Crystal  Space group  Theory  Result
K8Co3O8  C2/m  HSE06  sizes of the largest moments within atomic spheres (Co) 2.72 μB; sizes of the largest moments within atomic spheres (O) 0.34 μB
Cu2FeF6  P21/c  HSE06  sizes of the largest moments within atomic spheres (Fe) 3.48 μB; sizes of the largest moments within atomic spheres (Cu) 0.81 μB; sizes of the largest moments within atomic spheres (F) 0.10 μB
FeIBr5  C2/c  HSE06  sizes of the largest moments within atomic spheres (Fe) 3.85 μB; sizes of the largest moments within atomic spheres (Br) 0.17 μB
Li15Ta16O48  R3  HSE06  sizes of the largest moments within atomic spheres (O) 0.15 μB